DFT results

CrSe2 in P-3m1 by r²SCAN+rVV10 → magnetic moment 2.3 μB/formula unit
AuRbTe3Ti in P21/m by r²SCAN+rVV10 → magnetic moment 0.00 μB/formula unit